formula, symmetry, system, method, c-axis lattice thermal conductivity at 300 K from the Boltzmann transport equation with r2SCAN [W/m·K]
Fe3RuS8, P2/m, temperature: 300, r2SCAN+rVV10, 36.90
Au3ScO6, P-1, temperature: 300, r2SCAN, 10.56
Lu4C3, I-43d, temperature: 300, r2SCAN+rVV10, 6.31